AlGaN2(100) [wurtzite (11-20)] on top of rhombohedral MoS2(0001) by r2SCAN+rVV10 with HSE06 band edges → valence-band edge of AlGaN2 above that of MoS2 -0.906 eV, conduction-band edge of AlGaN2 above that of MoS2 2.07 eV
ZnTe(111)B on top of Sb2Te3(0001) by r2SCAN+rVV10 with HSE06 band edges → valence-band edge of ZnTe above that of Sb2Te3 0.445 eV, conduction-band edge of ZnTe above that of Sb2Te3 2.27 eV
CaZrO3(100) on top of MgAs4(100) by r2SCAN+rVV10 with HSE06 band edges → valence-band edge of CaZrO3 above that of MgAs4 -2.82 eV, conduction-band edge of CaZrO3 above that of MgAs4 1.41 eV
ZnWO4(010) on top of SnO2(100), lattice match 2 by r2SCAN+rVV10 with HSE06 band edges → valence-band edge of ZnWO4 above that of SnO2 -0.0681 eV, conduction-band edge of ZnWO4 above that of SnO2 1.43 eV
Sc2Te3(001) on top of Xe(100), lattice match 2 by r2SCAN+rVV10 with HSE06 band edges → valence-band edge of Sc2Te3 above that of Xe 3.60 eV, conduction-band edge of Sc2Te3 above that of Xe -3.04 eV
hexagonal GaN(0001)A on top of InGaO3(0001) by r2SCAN+rVV10 with HSE06 band edges → valence-band edge of GaN above that of InGaO3 0.49 eV, conduction-band edge of GaN above that of InGaO3 0.39 eV
P-3m1 CaO2H2(0001) on I4/mmm Ca2ZnN2(001) by r2SCAN+rVV10 with HSE06 band edges → valence-band edge of CaO2H2 above that of Ca2ZnN2 -3.51 eV, conduction-band edge of CaO2H2 above that of Ca2ZnN2 1.03 eV
BaS(100) on top of CaO2H2(0001) by r2SCAN+rVV10 with HSE06 band edges → valence-band edge of BaS above that of CaO2H2 2.48 eV, conduction-band edge of BaS above that of CaO2H2 -0.60 eV
CaZnF4(112) on top of NdCuS2(001) by r2SCAN+rVV10 with HSE06 band edges (remark: 4f levels left out) → valence-band edge of CaZnF4 above that of NdCuS2 -4.55 eV, conduction-band edge of CaZnF4 above that of NdCuS2 1.20 eV
P21/c La2SiO5(10-1) on Fm-3m LaN(100) by r2SCAN+rVV10 with HSE06 band edges → valence-band edge of La2SiO5 above that of LaN -3.09 eV, conduction-band edge of La2SiO5 above that of LaN 2.51 eV
AlGaN2(010) [wurtzite (10-10)] on top of YPO4(110) by r2SCAN+rVV10 with HSE06 band edges → valence-band edge of AlGaN2 above that of YPO4 2.24 eV, conduction-band edge of AlGaN2 above that of YPO4 -1.24 eV
AlInP2(001) [zincblende (100)] on top of tetragonal ZrO2(001) by r2SCAN+rVV10 with HSE06 band edges → valence-band edge of AlInP2 above that of ZrO2 3.70 eV, conduction-band edge of AlInP2 above that of ZrO2 0.192 eV
F-43m ZnSe(110) on Fd-3m Ge(110), fit 2 by r2SCAN+rVV10 with dielectric-dependent hybrid r2SCAN band edges (remark: this method missed its lab check) → valence-band edge of ZnSe above that of Ge -1.79 eV, conduction-band edge of ZnSe above that of Ge 0.35 eV; vs measured: the interface of Ge with ZnSe: valence band offset 1.44 eV (Ge's edge is the higher, Ge overlayer on cleaved ZnSe, photoemission), conduction band offset 0.51 eV (ZnSe's edge is the higher, average of several measurements, amorphous and crystalline Ge, photoemission)
Pnma PbBr2(001) on Fd-3m Si(100) by r2SCAN+rVV10 with HSE06 band edges → valence-band edge of PbBr2 above that of Si -2.20 eV, conduction-band edge of PbBr2 above that of Si 0.202 eV
I-42d ZnSiAs2(101) on I-42d ZnSnP2(101), fit 2 by r2SCAN+rVV10 (remark: not checked against measurements) → valence-band edge of ZnSiAs2 above that of ZnSnP2 0.16 eV, conduction-band edge of ZnSiAs2 above that of ZnSnP2 0.20 eV
I-42m Zr3GeO8(001) on P42/mnm Bi2MgO6(100) by r2SCAN+rVV10 with HSE06 band edges → valence-band edge of Zr3GeO8 above that of Bi2MgO6 0.22 eV, conduction-band edge of Zr3GeO8 above that of Bi2MgO6 4.87 eV
Cu2ZnSnS4(100) on top of ZnO(11-20) by r2SCAN+rVV10 with HSE06 band edges → valence-band edge of Cu2ZnSnS4 above that of ZnO 1.86 eV, conduction-band edge of Cu2ZnSnS4 above that of ZnO 0.67 eV
Si2N2O(110) on top of AlInN2(010) [wurtzite (10-10)] by r2SCAN+rVV10 with HSE06 band edges → valence-band edge of Si2N2O above that of AlInN2 -1.21 eV, conduction-band edge of Si2N2O above that of AlInN2 2.93 eV
RbYS2(0001) on top of rhombohedral Al2O3(0001) by r2SCAN+rVV10 with HSE06 band edges → valence-band edge of RbYS2 above that of Al2O3 2.53 eV, conduction-band edge of RbYS2 above that of Al2O3 -2.45 eV
InGaAs2(112) [zincblende (110)] on top of rhombohedral CuAlO2(01-12) by r2SCAN+rVV10 with HSE06 band edges → valence-band edge of InGaAs2 above that of CuAlO2 1.33 eV, conduction-band edge of InGaAs2 above that of CuAlO2 -1.61 eV
NaLuS2(10-14) on top of YScO3(001) by r2SCAN+rVV10 with HSE06 band edges → valence-band edge of NaLuS2 above that of YScO3 0.907 eV, conduction-band edge of NaLuS2 above that of YScO3 -2.15 eV
Fm-3m PbSe(110) on R-3m TlBiS2(10-14) by r2SCAN+rVV10 with HSE06 band edges → valence-band edge of PbSe above that of TlBiS2 0.07 eV
MgGeP2(100) on top of ZnSiAs2(100), lattice match 3 by r2SCAN+rVV10 with dielectric-dependent hybrid r2SCAN band edges (remark: not checked against measurements) → valence-band edge of MgGeP2 above that of ZnSiAs2 -0.73 eV, conduction-band edge of MgGeP2 above that of ZnSiAs2 -0.24 eV
SiO2(100) [P4_12_12] on top of PbS(100) by r2SCAN+rVV10 with HSE06 band edges → valence-band edge of SiO2 above that of PbS -4.26 eV
MgSiAs2(001) on top of AlInP2(001) [zincblende (100)], lattice match 3 by HSE06 hybrid DFT (remark: not checked against measurements) → valence-band edge of MgSiAs2 above that of AlInP2 0.40 eV, conduction-band edge of MgSiAs2 above that of AlInP2 -0.03 eV
InBO3(10-14) on top of YN(100) by r2SCAN+rVV10 with HSE06 band edges → valence-band edge of InBO3 above that of YN -3.38 eV, conduction-band edge of InBO3 above that of YN 0.32 eV
NaCl(100) on top of CaF2(111) by r2SCAN+rVV10 with HSE06 band edges → valence-band edge of NaCl above that of CaF2 2.46 eV, conduction-band edge of NaCl above that of CaF2 -0.347 eV
PbBrF(001) on top of ScPdSb(100) by r2SCAN+rVV10 with HSE06 band edges → valence-band edge of PbBrF above that of ScPdSb -3.54 eV, conduction-band edge of PbBrF above that of ScPdSb -0.683 eV
CaS(100) on top of Rb2PtC2(10-10) by r2SCAN+rVV10 with HSE06 band edges → valence-band edge of CaS above that of Rb2PtC2 -2.84 eV, conduction-band edge of CaS above that of Rb2PtC2 -0.930 eV
Fdd2 PtF4(100) on P63/mmc InSe(0001), fit 2 by r2SCAN+rVV10 with HSE06 band edges → valence-band edge of PtF4 above that of InSe -2.22 eV, conduction-band edge of PtF4 above that of InSe -0.0368 eV
Tm2O2S(01-11) on top of Si2N2O(110) by r2SCAN+rVV10 with HSE06 band edges (remark: 4f levels left out) → valence-band edge of Tm2O2S above that of Si2N2O -0.08 eV, conduction-band edge of Tm2O2S above that of Si2N2O -2.60 eV
P-4m2 InGaP2(100) [zincblende (110)] on I-42d AgInS2(110) by r2SCAN+rVV10 with dielectric-dependent hybrid r2SCAN band edges (remark: not checked against measurements) → valence-band edge of InGaP2 above that of AgInS2 0.60 eV, conduction-band edge of InGaP2 above that of AgInS2 0.74 eV